{"formula": "stannite AZTS", "xc": "r²SCAN", "largest longitudinal piezoelectric stress constant [C/m²]": 0.27, "longitudinal d_max [pC/N]": 5.5, "largest piezoelectric shear constant d [pC/N]": 11.1, "unsigned hydrostatic piezo coefficient dh [pC/N]": 0.0, "largest longitudinal piezoelectric voltage constant [mV m/N]": 62.0, "maximum piezoelectric coupling k² for the thickness mode [%]": 0.9}
{"formula": "LiAlTe2", "sg": "I-42d", "case": "holes", "xc": "HSE06 with spin–orbit coupling", "S (300 K, doping 1e+18 cm⁻³) [μV/K]": 430, "S (300 K, doping 1e+19 cm⁻³) [μV/K]": 246, "S (300 K, doping 1e+20 cm⁻³) [μV/K]": 124, "S (300 K, doping 1e+21 cm⁻³) [μV/K]": 50}
{"formula": "Hf2Sn3Te10", "sg": "P-3m1, trigonal", "case": "biaxially strained by +2% in the (0001) plane", "xc": "HSE06+D3(BJ)", "DOS near EF (about ±0.4 eV) [states/eV per atom]": 0.179}
{"formula": "Mg2Mn3O8", "sg": "R-3m, rhombohedral", "xc": "HSE", "Young's modulus calculated with HSE06 [GPa]": 186, "HSE06 shear modulus G [GPa]": 76, "Heyd–Scuseria–Ernzerhof (HSE06) bulk modulus B [GPa]": 111, "E/ρ [GPa cm³/g]": 46.1}
{"formula": "ZnZrO3", "sg": "C2/m", "xc": "r²SCAN", "average volume per atom [Å3/atom]": 12.5}
{"formula": "Ta2Cr3Al", "sg": "R-3m, rhombohedral", "xc": "r²SCAN", "ε2^inter(0.5 eV)": 66, "ε2^inter(0.75 eV)": 52, "ε2^inter(1 eV)": 45, "ε2^inter(1.25 eV)": 42, "ε2^inter(1.5 eV)": 37, "ε2^inter(2 eV)": 31}
{"formula": "In3GaO6", "sg": "Ia-3, cubic", "case": "magnesium atom occupying an indium lattice site", "xc": "r²SCAN with HSE06 band edges", "remark": "further charges may be stable", "transition level (+/-) above Ev [eV]": 1.00, "transition level (+/-) below Ec [eV]": 1.75}
{"formula": "V4SnN2O", "sg": "P-6m2", "case": "on the lattice of Ti4SnN2O", "xc": "PBEsol+DMFT", "largest screened d-shell local moment in the paramagnetic phase [Bohr magnetons]": 0.684, "maximum instantaneous local moment of a d shell [Bohr magnetons]": 1.888, "quasiparticle mass enhancement": 1.721}
{"formula": "LiPdP", "sg": "F-43m, cubic", "xc": "vdW-DF-cx", "formation energy from the elements [eV atom⁻¹]": -0.44}
{"formula": "Ca2IrPtN", "sg": "P4/mmm, tetragonal", "xc": "r²SCAN", "Ca 3d projected DOS at the Fermi level (states/eV per Ca atom)": 0.10, "Ir 5d projected DOS at the Fermi level (states/eV per Ir atom)": 0.52, "Pt 5d projected DOS at the Fermi level (states/eV per Pt atom)": 0.24, "N 2p projected DOS at the Fermi level (states/eV per N atom)": 0.20}
{"formula": "TiNb2Si2", "sg": "P4/mbm, tetragonal", "case": "(101) surface plane, 9.2 Å thick", "xc": "r²SCAN+SOC", "DOS near EF (about ±0.2 eV) [states/eV per atom]": 0.500}
{"formula": "LiAg3Ir2O6", "sg": "C2/m, monoclinic", "xc": "r²SCAN", "rms vibrational amplitude of lithium along a single axis at T = 0 K [Å]": 0.096, "rms vibrational amplitude of silver along a single axis at T = 0 K [Å]": 0.042, "rms vibrational amplitude of iridium along a single axis at T = 0 K [Å]": 0.028, "rms vibrational amplitude of oxygen along a single axis at T = 0 K [Å]": 0.056}
{"formula": "SrZnAsF", "sg": "P4/nmm, tetragonal", "xc": "r²SCAN with spin–orbit coupling", "remark": "The undoped crystal's own electrons and holes change the coefficient by 10 μV/K or more up to 10¹⁸ per cm³ at 900 K, and the second set's often at heavier doping and lower temperature too. Those values hang on the gap, and on giving electrons and holes the same relaxation time. r2SCAN usually makes a gap too narrow. HSE06 gives these bands a gap of 1.42 eV", "S (undoped, τ ∝ 1/DOS, 600 K) [μV/K]": -780, "S (undoped, τ ∝ 1/DOS, 900 K) [μV/K]": -539}
{"formula": "Ca2PdCu", "sg": "Fm-3m, cubic", "xc": "r²SCAN", "ε2^inter(0.5 eV)": 6.1, "ε2^inter(0.75 eV)": 10, "ε2^inter(1 eV)": 14, "ε2^inter(1.25 eV)": 28, "ε2^inter(1.5 eV)": 28, "ε2^inter(2 eV)": 7.0}
{"formula": "GaTe (gallium(II) telluride)", "sg": "R-3m, rhombohedral", "xc": "HSE06 with spin–orbit coupling", "Sa (undoped, 600 K) [μV/K]": -376, "Sa (undoped, 900 K) [μV/K]": -296, "Seebeck coefficient along c at zero doping and T = 600 K [μV/K]": 239, "Seebeck coefficient along c at zero doping and T = 900 K [μV/K]": 154}
{"formula": "Ca3GeCl8", "sg": "R-3m, rhombohedral", "xc": "r²SCAN+rVV10", "effective mass of electrons in the (001) plane [m₀]": 0.82, "electron effective mass me* along the c direction [m₀]": 4.2}